LiInSiO4 olivine / r2SCAN / constant-volume heat capacity at 50 K 13.3 J/(mol K) / constant-volume heat capacity at 100 K 45.5 J/(mol K) / constant-volume heat capacity at 200 K 94.5 J/(mol K) / constant-volume heat capacity at 298 K 122.5 J/(mol K) / constant-volume heat capacity at 600 K 156.1 J/(mol K) / constant-volume heat capacity at 1000 K 167.3 J/(mol K)
K5Ti6Te12 (space group C2/m), double counting: fixed, bands: pbesol, kelvin: 600 / PBEsol+DMFT at 600 K with a fixed double counting / proportion of states on the magnetic ions at the poorer edge of the DMFT band gap, defined as 0 if the gap is absent or set by a broad band 0.00 % / electronic heat capacity coefficient by DMFT 120 mJ/(mol K²)
Fe5Al4Si (space group P4/mmm), (110)-plane biaxial strain: +1.5% / PBEsol+DMFT / Sommerfeld coefficient 48.73 mJ/(mol K²)
NbSnO4 (space group Cmmm) / PBEsol+DMFT (remark: doubtful: the result may have an error that comes from the set-up or the analysis) / Sommerfeld coefficient 7.932 mJ/(mol K²)
NiWS4 (space group P2/c) / PBEsol+DMFT / Sommerfeld coefficient 9.894 mJ/(mol K²)
Cu2Sb2S5 (space group C2/m), sheet, 2 layers / PBEsol+DMFT / Sommerfeld coefficient 12.474 mJ/(mol K²)
OsFeP2 (space group Pmc2_1) / PBEsol+DMFT / Sommerfeld coefficient 3.972 mJ/(mol K²)
Nb6RhSn (space group Pm-3) / r2SCAN / distance to the convex hull 52 meV atom⁻¹ / cohesive energy (E_coh) 6.13 eV atom⁻¹ / electronic DOS g(EF) 1.42 per eV per atom / γ_band 26.72 mJ/(mol K²) / mass density 9.08 g cm⁻³ / formation energy with SOC -0.221 eV atom⁻¹